Q: What does HSE06+SOC give for holes in Rb2S3 [Cmc21]?
A: The maximum power factor per unit relaxation time (PF/τ) at 300 K is 7.4 ×10¹⁰ W/(m K² s), the maximum power factor per unit relaxation time (PF/τ) at 600 K is 7.8 ×10¹⁰ W/(m K² s) and the maximum power factor per unit relaxation time (PF/τ) at 900 K is 6.9 ×10¹⁰ W/(m K² s).

Task: estimate the HSE06+SOC result for mobile electrons in LiKSi2O5 [P21, No. 4].
Answer: maximum power factor per unit relaxation time (PF/τ) at 300 K 3.0 ×10¹⁰ W/(m K² s), maximum power factor per unit relaxation time (PF/τ) at 600 K 8.3 ×10¹⁰ W/(m K² s) and maximum power factor per unit relaxation time (PF/τ) at 900 K 15 ×10¹⁰ W/(m K² s)

Task: estimate the r2SCAN+SOC result for holes in Sn2Se3S [P-1, No. 2] (remark: The undoped crystal's own electrons and holes change the coefficient by 10 μV/K or more up to 10¹⁸ per cm³ at 600 K and up to 10¹⁹ at 900 K, and the second set's often at heavier doping and lower temperature too. Those values, of which some even have their sign reversed, hang on the gap, and on giving electrons and holes the same relaxation time. r2SCAN usually makes a gap too narrow. HSE06 gives these bands a gap of 1.06 eV).
Answer: maximum power factor per unit relaxation time (PF/τ) at 300 K 35 ×10¹⁰ W/(m K² s), maximum power factor per unit relaxation time (PF/τ) at 600 K 49 ×10¹⁰ W/(m K² s) and maximum power factor per unit relaxation time (PF/τ) at 900 K 58 ×10¹⁰ W/(m K² s)

Q: What does HSE06+SOC give for electrons in TaP [I41md]?
A: The maximum power factor per unit relaxation time (PF/τ) at 300 K is 30 ×10¹⁰ W/(m K² s), the maximum power factor per unit relaxation time (PF/τ) at 600 K is 82 ×10¹⁰ W/(m K² s) and the maximum power factor per unit relaxation time (PF/τ) at 900 K is 110 ×10¹⁰ W/(m K² s).

Task: estimate the r2SCAN+SOC result for mobile electrons in SnCaSr [Pnma, No. 62] (remark: The undoped crystal's own electrons and holes change the coefficient by 10 μV/K or more up to 10¹⁸ per cm³ at 600 K and up to 10¹⁹ at 900 K, and the second set's often at heavier doping and lower temperature too. Those values hang on the gap, and on giving electrons and holes the same relaxation time. r2SCAN usually makes a gap too narrow. HSE06 gives these bands a gap of 0.64 eV).
Answer: maximum power factor per unit relaxation time (PF/τ) at 300 K 8.5 ×10¹⁰ W/(m K² s), maximum power factor per unit relaxation time (PF/τ) at 600 K 26 ×10¹⁰ W/(m K² s) and maximum power factor per unit relaxation time (PF/τ) at 900 K 44 ×10¹⁰ W/(m K² s)

Task: estimate the HSE06+SOC result for mobile electrons in Ag3YTe3 [R-3, No. 148].
Answer: maximum power factor per unit relaxation time (PF/τ) at 300 K 17 ×10¹⁰ W/(m K² s), maximum power factor per unit relaxation time (PF/τ) at 600 K 34 ×10¹⁰ W/(m K² s) and maximum power factor per unit relaxation time (PF/τ) at 900 K 42 ×10¹⁰ W/(m K² s)

Q: What does HSE06+SOC give for mobile electrons in ZnSrO2 [Pna21, No. 33]?
A: The maximum power factor per unit relaxation time (PF/τ) at 300 K is 2.5 ×10¹⁰ W/(m K² s), the maximum power factor per unit relaxation time (PF/τ) at 600 K is 7.0 ×10¹⁰ W/(m K² s) and the maximum power factor per unit relaxation time (PF/τ) at 900 K is 13 ×10¹⁰ W/(m K² s).

Task: estimate the r2SCAN+SOC result for holes in alpha-cristobalite GeO2.
Answer: maximum power factor per unit relaxation time (PF/τ) at 300 K 7.0 ×10¹⁰ W/(m K² s), maximum power factor per unit relaxation time (PF/τ) at 600 K 17 ×10¹⁰ W/(m K² s) and maximum power factor per unit relaxation time (PF/τ) at 900 K 20 ×10¹⁰ W/(m K² s)

Q: What does r2SCAN+SOC give for mobile electrons in CdHgTe2 [P-4m2, No. 115] (remark: The undoped crystal's own electrons and holes change the coefficient by 10 μV/K or more up to 10¹⁸ per cm³ at 600 K and up to 10¹⁹ at 900 K, and the second set's often at heavier doping and lower temperature too. Those values hang on the gap, and on giving electrons and holes the same relaxation time. r2SCAN usually makes a gap too narrow. HSE06 gives these bands a gap of 0.45 eV)?
A: The maximum power factor per unit relaxation time (PF/τ) at 300 K is 0.49 ×10¹⁰ W/(m K² s), the maximum power factor per unit relaxation time (PF/τ) at 600 K is 1.8 ×10¹⁰ W/(m K² s) and the maximum power factor per unit relaxation time (PF/τ) at 900 K is 4.3 ×10¹⁰ W/(m K² s).

Task: estimate the r2SCAN+SOC result for mobile electrons in AgBS2 [I-42d, No. 122].
Answer: maximum power factor per unit relaxation time (PF/τ) at 300 K 3.0 ×10¹⁰ W/(m K² s), maximum power factor per unit relaxation time (PF/τ) at 600 K 14 ×10¹⁰ W/(m K² s) and maximum power factor per unit relaxation time (PF/τ) at 900 K 31 ×10¹⁰ W/(m K² s)

Task: estimate the HSE06+SOC result for mobile electrons in tetragonal KSbF6 [P42/mcm, No. 132].
Answer: maximum power factor per unit relaxation time (PF/τ) at 300 K 3.7 ×10¹⁰ W/(m K² s), maximum power factor per unit relaxation time (PF/τ) at 600 K 10 ×10¹⁰ W/(m K² s) and maximum power factor per unit relaxation time (PF/τ) at 900 K 17 ×10¹⁰ W/(m K² s)

Task: estimate the r2SCAN+SOC result for holes in Ti2Ba3O7 [Fmm2, No. 42] (remark: The holes are so heavy that they may hop rather than move in bands, which the calculation assumes).
Answer: maximum power factor per unit relaxation time (PF/τ) at 300 K 20 ×10¹⁰ W/(m K² s), maximum power factor per unit relaxation time (PF/τ) at 600 K 32 ×10¹⁰ W/(m K² s) and maximum power factor per unit relaxation time (PF/τ) at 900 K 39 ×10¹⁰ W/(m K² s)

Q: What does HSE06+SOC give for mobile electrons in chalcopyrite AlGaN2?
A: The largest ratio of power factor to scattering time at 300 K with a thermopower of at least 100 μV/K in magnitude is 2.1 ×10¹⁰ W/(m K² s) and the largest ratio of power factor to scattering time at 600 K with a thermopower of at least 100 μV/K in magnitude is 7.6 ×10¹⁰ W/(m K² s).

Task: estimate the r2SCAN+SOC result for holes in Sr7H12Br2 [P-6, No. 174].
Answer: maximum power factor per unit relaxation time (PF/τ) at 300 K 10 ×10¹⁰ W/(m K² s), maximum power factor per unit relaxation time (PF/τ) at 600 K 19 ×10¹⁰ W/(m K² s) and maximum power factor per unit relaxation time (PF/τ) at 900 K 26 ×10¹⁰ W/(m K² s)

Q: What does r2SCAN+SOC give for holes in monoclinic NaSbS2 [C2/c, No. 15]?
A: The largest ratio of power factor to scattering time at 300 K with a thermopower of at least 100 μV/K in magnitude is 2.9 ×10¹⁰ W/(m K² s), the largest ratio of power factor to scattering time at 600 K with a thermopower of at least 100 μV/K in magnitude is 8.2 ×10¹⁰ W/(m K² s) and the largest ratio of power factor to scattering time at 900 K with a thermopower of at least 100 μV/K in magnitude is 22 ×10¹⁰ W/(m K² s).

Q: What does r2SCAN+SOC give for holes in Ag6CaF8 [R-3, No. 148] (remark: The undoped crystal's own electrons and holes change the coefficient by 10 μV/K or more up to 10¹⁸ per cm³ at 600 K and up to 10¹⁹ at 900 K, and the second set's often at heavier doping and lower temperature too. Those values, of which some even have their sign reversed, hang on the gap, and on giving electrons and holes the same relaxation time. r2SCAN usually makes a gap too narrow. HSE06 gives these bands a gap of 2.36 eV; The holes are so heavy that they may hop rather than move in bands, which the calculation assumes)?
A: The maximum power factor per unit relaxation time (PF/τ) at 300 K is 3.7 ×10¹⁰ W/(m K² s), the maximum power factor per unit relaxation time (PF/τ) at 600 K is 3.2 ×10¹⁰ W/(m K² s) and the maximum power factor per unit relaxation time (PF/τ) at 900 K is 2.9 ×10¹⁰ W/(m K² s).

Q: What does r2SCAN+SOC give for mobile electrons in Mg4SrBa3F16 [Cm, No. 8]?
A: The maximum power factor per unit relaxation time (PF/τ) at 300 K is 3.1 ×10¹⁰ W/(m K² s), the maximum power factor per unit relaxation time (PF/τ) at 600 K is 8.4 ×10¹⁰ W/(m K² s) and the maximum power factor per unit relaxation time (PF/τ) at 900 K is 15 ×10¹⁰ W/(m K² s).

Q: What does r2SCAN+SOC give for holes in N2H7GaF4 [C2/m, No. 12]?
A: The maximum power factor per unit relaxation time (PF/τ) at 300 K is 16 ×10¹⁰ W/(m K² s), the maximum power factor per unit relaxation time (PF/τ) at 600 K is 20 ×10¹⁰ W/(m K² s) and the maximum power factor per unit relaxation time (PF/τ) at 900 K is 21 ×10¹⁰ W/(m K² s).

Q: What does HSE06+SOC give for holes in alpha-Mg3Sb2?
A: The largest ratio of power factor to scattering time at 600 K with a thermopower of at least 100 μV/K in magnitude is 8.8 ×10¹⁰ W/(m K² s) and the largest ratio of power factor to scattering time at 900 K with a thermopower of at least 100 μV/K in magnitude is 17 ×10¹⁰ W/(m K² s).

Q: What does HSE06+SOC give for mobile electrons in AlGaAg2Te4 [I-4, No. 82]?
A: The largest ratio of power factor to scattering time at 300 K with a thermopower of at least 100 μV/K in magnitude is 1.4 ×10¹⁰ W/(m K² s) and the largest ratio of power factor to scattering time at 600 K with a thermopower of at least 100 μV/K in magnitude is 12 ×10¹⁰ W/(m K² s).

Q: What does HSE06+SOC give for mobile electrons in Al3GaO6 [P-1, No. 2]?
A: The maximum power factor per unit relaxation time (PF/τ) at 300 K is 2.5 ×10¹⁰ W/(m K² s), the maximum power factor per unit relaxation time (PF/τ) at 600 K is 7.0 ×10¹⁰ W/(m K² s) and the maximum power factor per unit relaxation time (PF/τ) at 900 K is 13 ×10¹⁰ W/(m K² s).

Task: estimate the r2SCAN+SOC result for mobile electrons in AgSrAs [P63/mmc, No. 194] (remark: The undoped crystal's own electrons and holes change the coefficient by 10 μV/K or more up to 10¹⁸ per cm³ at 600 K and up to 10¹⁹ at 900 K, and the second set's often at heavier doping and lower temperature too. Those values hang on the gap, and on giving electrons and holes the same relaxation time. r2SCAN usually makes a gap too narrow. HSE06 gives these bands a gap of 0.32 eV).
Answer: maximum power factor per unit relaxation time (PF/τ) at 300 K 9.0 ×10¹⁰ W/(m K² s), maximum power factor per unit relaxation time (PF/τ) at 600 K 32 ×10¹⁰ W/(m K² s) and maximum power factor per unit relaxation time (PF/τ) at 900 K 71 ×10¹⁰ W/(m K² s)

Q: What does r2SCAN+SOC give for mobile electrons in CaCO3 [P321, No. 150]?
A: The maximum power factor per unit relaxation time (PF/τ) at 300 K is 7.9 ×10¹⁰ W/(m K² s), the maximum power factor per unit relaxation time (PF/τ) at 600 K is 19 ×10¹⁰ W/(m K² s) and the maximum power factor per unit relaxation time (PF/τ) at 900 K is 23 ×10¹⁰ W/(m K² s).

Task: estimate the r2SCAN+SOC result for mobile electrons in 6H-CdI2 [P-3m1, No. 164].
Answer: maximum power factor per unit relaxation time (PF/τ) at 300 K 8.9 ×10¹⁰ W/(m K² s), maximum power factor per unit relaxation time (PF/τ) at 600 K 23 ×10¹⁰ W/(m K² s) and maximum power factor per unit relaxation time (PF/τ) at 900 K 40 ×10¹⁰ W/(m K² s)

Q: What does HSE06+SOC give for electrons in ZrSiSe [P4/nmm]?
A: The maximum power factor per unit relaxation time (PF/τ) at 600 K is 68 ×10¹⁰ W/(m K² s) and the maximum power factor per unit relaxation time (PF/τ) at 900 K is 62 ×10¹⁰ W/(m K² s).

Q: What does r2SCAN+SOC give for mobile electrons in PbCs4Cl6 [R-3c, No. 167] (remark: The electrons are so heavy that they may hop rather than move in bands, which the calculation assumes)?
A: The maximum power factor per unit relaxation time (PF/τ) at 300 K is 2.7 ×10¹⁰ W/(m K² s), the maximum power factor per unit relaxation time (PF/τ) at 600 K is 1.8 ×10¹⁰ W/(m K² s) and the maximum power factor per unit relaxation time (PF/τ) at 900 K is 1.3 ×10¹⁰ W/(m K² s).

Q: What does r2SCAN+SOC give for holes in CdHgO2 [R-3m, No. 166] (remark: The undoped crystal's own electrons and holes change the coefficient by 10 μV/K or more up to 10¹⁹ per cm³ at 900 K, and the second set's often at heavier doping and lower temperature too. Those values hang on the gap, and on giving electrons and holes the same relaxation time. r2SCAN usually makes a gap too narrow. HSE06 gives these bands a gap of 1.96 eV)?
A: The maximum power factor per unit relaxation time (PF/τ) at 300 K is 51 ×10¹⁰ W/(m K² s), the maximum power factor per unit relaxation time (PF/τ) at 600 K is 96 ×10¹⁰ W/(m K² s) and the maximum power factor per unit relaxation time (PF/τ) at 900 K is 130 ×10¹⁰ W/(m K² s).

Task: estimate the r2SCAN+SOC result for holes in CaSr2AsN [Imma, No. 74] (remark: The undoped crystal's own electrons and holes change the coefficient by 10 μV/K or more up to 10¹⁸ per cm³ at 900 K, and the second set's often at heavier doping and lower temperature too. Those values hang on the gap, and on giving electrons and holes the same relaxation time. r2SCAN usually makes a gap too narrow. HSE06 gives these bands a gap of 1.09 eV).
Answer: largest ratio of power factor to scattering time at 300 K with a thermopower of at least 100 μV/K in magnitude 3.1 ×10¹⁰ W/(m K² s)

Q: What does HSE06+SOC give for holes in CdAg2SiSeS3 [Cm, No. 8]?
A: The maximum power factor per unit relaxation time (PF/τ) at 300 K is 11 ×10¹⁰ W/(m K² s), the maximum power factor per unit relaxation time (PF/τ) at 600 K is 24 ×10¹⁰ W/(m K² s) and the maximum power factor per unit relaxation time (PF/τ) at 900 K is 35 ×10¹⁰ W/(m K² s).

Task: estimate the r2SCAN+SOC result for holes in AuLaBaS3 [Cmcm, No. 63].
Answer: largest ratio of power factor to scattering time at 300 K with a thermopower of at least 100 μV/K in magnitude 4.6 ×10¹⁰ W/(m K² s)

Task: estimate the r2SCAN+SOC result for holes in ZnHgTe2 [Cm, No. 8] (remark: The undoped crystal's own electrons and holes change the coefficient by 10 μV/K or more up to 10¹⁸ per cm³ at 600 K and up to 10¹⁹ at 900 K, and the second set's often at heavier doping and lower temperature too. Those values, of which some even have their sign reversed, hang on the gap, and on giving electrons and holes the same relaxation time. r2SCAN usually makes a gap too narrow. HSE06 gives these bands a gap of 0.72 eV).
Answer: largest ratio of power factor to scattering time at 300 K with a thermopower of at least 100 μV/K in magnitude 4.7 ×10¹⁰ W/(m K² s)

Q: What does hybrid DFT (HSE06) give for holes in Bi2TmO4Br [P4/mmm, No. 123]?
A: The maximum power factor per unit relaxation time (PF/τ) at 300 K is 12 ×10¹⁰ W/(m K² s), the maximum power factor per unit relaxation time (PF/τ) at 600 K is 36 ×10¹⁰ W/(m K² s) and the maximum power factor per unit relaxation time (PF/τ) at 900 K is 56 ×10¹⁰ W/(m K² s).